First-principles data

| compound | symmetry | system | lab value | theory | remark | result |
|---|---|---|---|---|---|---|
| La2Au2Al | C2/m | - | - | r²SCAN | - | occupation n_5d per La atom 2.2; EF-referenced center of mass of the occupied La 5d partial DOS -2.10 eV; occupation n_4f per La atom 0.2; EF-referenced center of mass of the occupied La 4f partial DOS -1.85 eV; occupation n_5d per Au atom 9.5; EF-referenced center of mass of the occupied Au 5d partial DOS -5.10 eV |
| BeZnGe2As4 | I-4 | +1% uniaxial strain along [110], other dimensions held | - | HSE | without LO-TO splitting | highest-frequency Γ mode without LO–TO splitting 507 1/cm |
| AgPdBr5 | C2/c | - | - | r2SCAN+rVV10 | - | Ag 4d partial density of states at the Fermi level per eV per Ag atom 0.46; Pd 4d partial density of states at the Fermi level per eV per Pd atom 0.24; Br 4p partial density of states at the Fermi level per eV per Br atom 0.37 |
| Na3ScCl6 | R3 | - | - | PET-OMat-S (machine-learned potential) | - | frequency of the lowest Γ-point optical mode (negative values denote imaginary frequencies) 70.99 1/cm |
| Cu3BiSe4 | Pmm2 | - | - | OFR2 | - | DOS near EF (about ±0.4 eV) 0.626 states/eV per atom |
| molybdenum monophosphide | Pnma | - | - | r²SCAN | - | Mo 4d partial density of states at the Fermi level per eV per Mo atom 0.78; P 3p partial density of states at the Fermi level per eV per P atom 0.086 |
| Ti4Cu | I4/m | - | - | MACE-MPA-0 (machine-learned potential) | - | frequency of the lowest Γ-point optical mode (negative values denote imaginary frequencies) 88.93 1/cm |
| Ni8Al2Sn | C2/m | - | - | r²SCAN | - | occupation n_3d per Ni atom 8.9; EF-referenced center of mass of the occupied Ni 3d partial DOS -1.90 eV; occupation n_3p per Al atom 2.5; EF-referenced center of mass of the occupied Al 3p partial DOS -4.27 eV; occupation n_5s per Sn atom 1.4; EF-referenced center of mass of the occupied Sn 5s partial DOS -8.82 eV |
| antifluorite K2PtCl6 | Fm-3m | - | refractive index = 1.827 (at 589 nm) | r2SCAN+rVV10 shifted to the HSE06 gap | - | RI (long-wavelength limit) 1.93; ε∞ 3.71; optical constant n at 589 nm 2.00; Abbe number Vd 17; photon energy at which the direct absorption coefficient reaches 1 μm⁻¹ 3.58 eV; calculated energy difference ΔE (absorption onset minus band gap) 0.51 eV |
| alpha-BIBO | - | - | - | r²SCAN | - | elastic stiffness C11 214 GPa; elastic stiffness C12 67.6 GPa; elastic stiffness C13 66.1 GPa; elastic stiffness C22 46.5 GPa; elastic stiffness C23 10.5 GPa; elastic stiffness C33 132 GPa |
| Mn2AgAl3 | P4/mmm | (101) surface, 10.7 Å film | - | MS-B86bl | - | calculated VBM–CBM gap 0.00 eV |
| Fe3Rh2PtNi2 | Cm | - | - | GGA-PBEsol | - | E_form 0.00 eV/atom |
| hafnium metal | Cmcm | - | - | r²SCAN | - | L* 80; CIELAB a* -3; b* value 4; C*ab 5 |
| VW2Se4S2 | P3m1 | - | - | r2SCAN+rVV10 | - | occupation n_3d per V atom 3.7; EF-referenced center of mass of the occupied V 3d partial DOS -2.81 eV; occupation n_5d per W atom 5.0; EF-referenced center of mass of the occupied W 5d partial DOS -2.95 eV; occupation n_4p per Se atom 4.2; EF-referenced center of mass of the occupied Se 4p partial DOS -3.49 eV |
| beryllium monoxide | P6_3/m | at 300 K | BeO (P63mc): thermal conductivity = 2.2 W/(cm K) (ceramic, 99.5% BeO); BeO (bromellite, P63mc): thermal conductivity = 370 W/(m K) (in the basal plane) | r²SCAN | - | a-axis lattice thermal conductivity 57 W/mK; b-axis lattice thermal conductivity 57 W/mK; lattice thermal conductivity along the c axis 140 W/mK |
| BaSr2CaSe4 | P2/m | - | - | AM05 | - | E_form -1.99 eV/atom |
| La3Ga5SnO14 | P321 | Al on Sn's site | - | r2SCAN with HSE06 band edges | further charges may be stable; By its imaginary polar vibration the perfect crystal would distort at 0 K, and these numbers are for the undistorted form | ZPL energy for electron capture by the 0 charge state 3.69 eV; reorganisation energy λ for electron capture by a centre of charge 0 1.29 eV; mean phonon energy of the q → q − 1 electron-capture transition with q = 0 53 meV; lower-bound estimate of the Huang–Rhys parameter S for electron trapping in charge state 0 24.4; classical nonradiative multiphonon (NMP) barrier for electron capture in charge state 0 1.12 eV; peak photon energy emitted if electron capture by the 0 charge state is radiative 2.40 eV |
| Cs2KYCl6 | P21/c | - | - | r2SCAN+rVV10 | - | minimum yttrium–chlorine bond distance d_min 2.63 Å; minimum potassium–chlorine bond distance d_min 2.99 Å; minimum cesium–chlorine bond distance d_min 3.48 Å |
| CrMnAl24 | C2/m | - | - | r²SCAN | - | mean Cr Bader volume 19.1 Å^3; mean Mn Bader volume 20.7 Å^3; mean Al Bader volume 15.6 Å^3 |
| YNb3O6 | P6_322 | temperature: 300 | - | r²SCAN | - | c-axis lattice thermal conductivity at 300 K from the Boltzmann transport equation with r2SCAN 11.73 W/mK |
| europium(II) carbodiimide | Pnma | - | - | r²SCAN | - | minimum carbon–nitrogen bond distance d_min 1.23 Å; minimum europium–nitrogen bond distance d_min 2.57 Å |
| Ca3Zn8Al3 | Immm | - | - | r²SCAN | - | net magnetization 0.00 μB/atom |
| potassium dititanate | C2/m | gap: HSE06, wavelength: 589, thickness: 500 | - | r2SCAN with independent particles and HSE06's gap, where absorption reaches 1 per μm | - | absorption onset (α = 1 μm⁻¹) 5.10 eV |
| Li2Pd5Te | I4/mmm | - | - | r²SCAN | - | cell volume per atom 15.1 Å³/atom |
| ScTi2O5 | C2/c | - | - | GGA-PBEsol | - | cell volume per atom 10.9 Å³/atom |
| La2RhZn | P2_1/m | - | - | r²SCAN | - | elastic stiffness C11 66.7 GPa; elastic stiffness C12 40.0 GPa; elastic stiffness C13 36.5 GPa; elastic stiffness C22 86.2 GPa; elastic stiffness C23 56.6 GPa; elastic stiffness C33 80.7 GPa |
| Rb3K2CuAsP | R3m | - | - | GAM | - | electron effective mass m* 0.17 m_e |
| Rb2CdPuO6 | Fm-3m | - | - | r²SCAN | - | max. NQR freq. (O) 1.61 MHz |
| BaIr2Zn | R-3m | - | - | r²SCAN | - | L* 71; CIELAB a* 3; b* value 1; C*ab 3 |
| SnAl2C | R-3m | - | - | r²SCAN | - | E_form 0.01 eV/atom |
| KScSi | P4/nmm | - | - | G0W0@r2SCAN | - | onset energy of fast electron-initiated impact ionization (G0W0) 3 eV; calculated G₀W₀ QP energy gap taken as input to the ionization rates 1.43 eV; G0W0 onset of fast hole-initiated impact ionisation 1.8 eV; G0W0 quasiparticle lifetime of electrons 15 eV above the conduction band minimum 0.29 fs |
| germanium monophosphide | R-3m | sheet, 3 layers | - | r2SCAN+D3(BJ) | - | cleavage energy Ecl 0.33 J/m2 |